Computed values

| Compound | Symmetry | System | Method | Lowest optical phonon at the zone centre (negative if imaginary) [cm⁻¹] |
|---|---|---|---|---|
| Ca2 S3 Sc1 | P-3m1, trigonal | - | r2SCAN meta-GGA | 137.2 |
| A15 V3Ir | - | uniaxial [001] strain of -1.5% | SevenNet-0 (machine-learned potential) | 91.41 |